Calculated properties

Calculations on spinel tricobalt tetraselenide (at 300 K) with DFT-r2SCAN yield a median mean free path of heat carriers of 99 nm, a v_median of heat-carrying phonons of 2.6 km/s and a median τ_ph (heat carriers) of 35 ps. With DFT-r2SCAN, we obtain for BaCu2SnS4 (P3121) (at 300 K) a median mean free path of heat carriers of 68 nm, a v_median of heat-carrying phonons of 2.2 km/s and a median τ_ph (heat carriers) of 21 ps.